Simulation summary

RbTl2MoBr8 in P2/m by r²SCAN+U+rVV10 → electron density-of-states effective mass 2.7 mₑ, conduction-band effective DOS at 300 K 1.1e+20 cm^-3, CB1–CB2 separation within the CBM spin channel 0.00 eV, m$_h$ 1.1 mₑ, m$_{dh}$* 2.0 mₑ, N$_v$ at 300 K 7.3e+19 cm^-3
CoIrPt$_8$ in #83 by DFT-PBEsol → magnetic moment 0.37 μB/atom
SrMg$_4$Al in #51 by DFT-r2SCAN (remark: metallic, and in good metals electrons carry most of the heat) → B/G 1.39, v$_l$ 5.47 km s⁻¹, transverse acoustic velocity 3.31 km s⁻¹, mean sound speed 3.66 km s⁻¹, Debye temperature (Θ$_D$) 366 K, minimum lattice contribution to the thermal conductivity 0.76 W/mK
CaMgP2Se6 in R3 by DFT-r2SCAN (remark: signs depend on the cell's orientation) → second-harmonic generation coefficient d22 -14.4 pm/V, second-harmonic generation coefficient d33 3.82 pm/V, second-harmonic generation coefficient d11 -2.79 pm/V, second-harmonic generation coefficient d31 -0.09 pm/V
Ti$_2$MoNi in #225 by OFR2 → V/N 14.2 Å^3/atom
FeCoRh4Ga2 in P4/mmm by DFT-r2SCAN → magnetic moment 0.89 μB/atom
Ti$_3$SiO$_8$ in #6, neutral O monovacancy (site 5 of 8), 24-atom cell, from the pure elements by DFT-PBEsol → defect formation enthalpy ΔH$_f$ 5.29 eV
Ga$_{10}$AlInSb$_8$As$_4$ in #1 by DFT-r2SCAN → mean In–neighbor distance (4 nearest neighbors) 2.737 Å
Ba$_2$Pd$_3$AgIn$_4$ in #115 by DFT-r2SCAN → average QTAIM charge of Ba 1.28 e, average QTAIM charge of Pd -0.94 e, average QTAIM charge of Ag -0.54 e, average QTAIM charge of In 0.19 e
zinc-blende SiGe in #216, Si monovacancy next to the O interstitial, an ordered alloy by DFT-r2SCAN (remark: v_Si–O_i(0) can rearrange into a lower defect; v_Si–O_i(-1) can rearrange into a lower defect) → acceptor level (0/−) above E$_v$ 0.33 eV
Ba$_2$Ca$_3$Pt$_4$ in #14 by DFT-r2SCAN → average Bader volume of Ba 26.8 Å^3, average Bader volume of Ca 14.2 Å^3, average Bader volume of Pt 35.3 Å^3
ZnMnAlS$_4$ in #74 by DFT-r2SCAN → spontaneous magnetization 0.37 T, spin polarization at E$_F$ 100 %
Ag$_2$SnGeBr$_6$ in #146, -3% uniaxial strain along [0001] by DFT-PBEsol → lowest zone-centre optic mode frequency (negative when imaginary) 31.75 1/cm
Mg$_4$MnAu$_5$ in #123 by DFT-r2SCAN → incompressibility 97 GPa
chalcopyrite LiAlTe$_2$, Mg-on-Li substitution, in the growth that favours it most by r²SCAN+rVV10 with HSE06 band edges → ΔH$_f$ (E$_F$ = E$_{VBM}$ + E$_g$/2) 0.27 eV
In$_4$Te$_3$ in #58 by r²SCAN with spin–orbit coupling (remark: The undoped crystal's own electrons and holes change the coefficient by 10 μV/K or more up to 10¹⁸ per cm³ at 600 K and up to 10¹⁹ at 900 K, and the second set's often at heavier doping and lower temperature too. Those values, of which some even have their sign reversed, hang on the gap, and on giving electrons and holes the same relaxation time. r2SCAN usually makes a gap too narrow. HSE06 gives these bands a gap of 0.44 eV) → undoped electrical conductivity over relaxation time along the c axis at 300 K 0.0020 ×10¹⁸ per Ω m s, undoped electrical conductivity over relaxation time along the c axis at 600 K 0.11 ×10¹⁸ per Ω m s, undoped electrical conductivity over relaxation time along the c axis at 900 K 0.61 ×10¹⁸ per Ω m s
Ag$_2$InGaTe$_4$ in #82, N-on-Te substitution, in the growth that favours it most by r²SCAN+rVV10 with HSE06 band edges → ΔH$_f$ (E$_F$ = E$_{VBM}$ + E$_g$/2) 2.75 eV
Cu$_2$AsO$_5$ in #63 by DFT-r2SCAN → magnetic moment 0.00 μB/atom
V$_6$RhSn in #200 by DFT-r2SCAN (remark: The state that began with all its spins parallel has lost its moments, and lies 2.4 meV per spin above this order in r2SCAN, which is far less than parallel spins do in the model. So its spins don't follow the model, and none of these values can be relied on) → Néel temperature T$_N$ 71 K, magnon bandwidth 156 meV, fastest spin-wave speed 39 km s⁻¹
ScGaAlN$_3$ in #44 by DD-r²SCANH → calculated E$_{gap}$ 3.20 eV
Ca2AuSb in P4/mmm by r²SCAN+rVV10 → E$_{form}$ -0.94 eV/atom
Ag$_5$CoF$_8$ in #82 by r²SCAN+U → average on-site plus induced spin moment μ$_s$ per Co 3 μB
Co$_2$CuGe$_2$ in #51 by DFT-r2SCAN → E$_{form}$ -0.06 eV/atom
Sc2HfPd3Ge3 in Amm2 by DFT-r2SCAN → size of the Hf NMR quadrupolar coupling C$_Q$ 261 MHz, highest Hf NQR frequency 51.7 MHz